BeHg$_3$Te$_4$ in P$\bar{4}$3m, No. 215 was studied in r2SCAN+SOC (remark: The undoped crystal's own electrons and holes change the coefficient by 10 μV/K or more up to 10¹⁹ per cm³ at 600 K and up to 10¹⁹ at 900 K, and the second set's often at heavier doping and lower temperature too. Those values, of which some even have their sign reversed, hang on the gap, and on giving electrons and holes the same relaxation time. r2SCAN usually makes a gap too narrow. HSE06 gives these bands a gap of 0.63 eV), where its undoped conductivity σ divided by scattering time τ at 300 K equals 0.0055 ×10¹⁸ per Ω m s, its undoped conductivity σ divided by scattering time τ at 600 K equals 0.20 ×10¹⁸ per Ω m s and its undoped conductivity σ divided by scattering time τ at 900 K equals 0.78 ×10¹⁸ per Ω m s.

Mobile electrons in Ba$_2$InS$_5$Sc in Cmc2$_1$, No. 36 was studied in r2SCAN+SOC, where its S at carrier concentration 1e+18 cm⁻³ and T = 300 K equals -458 uV/K, its S at carrier concentration 1e+19 cm⁻³ and T = 300 K equals -264 uV/K, its S at carrier concentration 1e+20 cm⁻³ and T = 300 K equals -107 uV/K and its S at carrier concentration 1e+21 cm⁻³ and T = 300 K equals -21 uV/K.

CuInSTe in R3m, No. 160 was studied in HSE06+SOC, where its undoped conductivity σ divided by scattering time τ at 300 K equals 38 ×10¹⁸ per Ω m s, its undoped conductivity σ divided by scattering time τ at 600 K equals 39 ×10¹⁸ per Ω m s and its undoped conductivity σ divided by scattering time τ at 900 K equals 42 ×10¹⁸ per Ω m s.

A sheet of ZrS2Br2 in P-1 (1 layer) was studied in rVV10, where its cleavage energy equals 0.3 J/m².

Ge$_2$MnZr in P4/nmm, No. 129 was studied in r2SCAN meta-GGA, where its magnetic moment per atom equals 0.0 μB/atom.

BaMgPd$_2$Zn$_2$ in P$\bar{3}$m1, No. 164 was studied in r2SCAN meta-GGA, where its DOS within ~0.2 eV of E$_F$ equals 0.410 states/eV per atom.

Within r2SCAN meta-GGA, B$_3$Be$_3$F$_4$LiO$_9$Sr$_3$ in R3m, No. 160 (600 K) is found to have a 50% quantile of the κ$_L$-weighted phonon frequency distribution for a 100 nm grain size of 69 cm⁻¹ and a 90% quantile of the κ$_L$-weighted phonon frequency distribution for a 100 nm grain size of 544 cm⁻¹.

Ca2LaTaN4 in Pmn21 was studied in r2SCAN meta-GGA, where its Pugh ratio (K/G) equals 3.23, its speed of sound (longitudinal) equals 4.94 km s⁻¹, its transverse acoustic velocity equals 2.31 km s⁻¹, its mean sound speed equals 2.60 km s⁻¹, its Θ$_D$ equals 298 K and its minimum phonon thermal conductivity equals 0.79 W/m-K.

Ag$_2$As$_3$ in C2/m, No. 12 was studied in HSE06+SOC, where its intrinsic thermopower at 600 K with a scattering rate proportional to the density of states equals -573 uV/K and its intrinsic thermopower at 900 K with a scattering rate proportional to the density of states equals -395 uV/K.

CeCsTe$_4$ in P4/nbm, No. 125 (300 K) was studied in r2SCAN+rVV10, where its lattice thermal conductivity along the a axis equals 1.1 W/m-K, its κ$_L$,b equals 1.1 W/m-K and its lattice thermal conductivity along the c axis equals 0.58 W/m-K.

Within r2SCAN+rVV10, body-centered cubic Li(110) on a tetragonal SrNb$_4$O$_6$(001) substrate is found to have a W$_{sep}$ of 1.71 J/m², a shortest interatomic distance across the interface of 1.87 Å and a work function difference (Li minus SrNb$_4$O$_6$) of 0.257 eV.

Within r2SCAN+rVV10, AcBr$_6$Fr$_2$Na in Fm$\bar{3}$m, No. 225 is found to have an E_above_hull of 33 meV atom⁻¹, a ρ$_{calc}$ of 4.93 g/cm³ and a formation energy per atom including spin-orbit coupling of -2.094 eV atom⁻¹.

LaYN2 in P4/mmm was studied in r2SCAN meta-GGA, where its ΔE$_f$ equals -1.6 eV atom⁻¹.

Within r2SCAN+rVV10 and r2SCAN, Sr4SbAsO in I4mm is found to have a position of the strongest infrared absorption band of 331 cm⁻¹, a maximum IR mode intensity of 1307 km/mol, a sum of IR intensities of 3069 km/mol and a highest polar LO phonon frequency of 369 cm⁻¹.

Within r2SCAN meta-GGA, HoNbO4 in C2/c (at 600 K) is found to have a frequency at which the normalised accumulated lattice thermal conductivity reaches 50% of 74 cm⁻¹ and a frequency at which the normalised accumulated lattice thermal conductivity reaches 90% of 388 cm⁻¹.

A selenium-on-molybdenum antisite in 2H-MoSe$_2$ was studied in DD-RSH-CAM (remark: further charges may be stable), where its zero-phonon transition energy for hole capture by the q = -1 defect equals 0.70 eV, its Franck-Condon shift d$_{FC}$ for capture of a hole by a center of charge -1 equals 0.04 eV, its emission peak energy for radiative hole capture in charge state -1 equals 0.66 eV and its PL FWHM (300 K, hole capture, initial charge -1) equals 0.11 eV.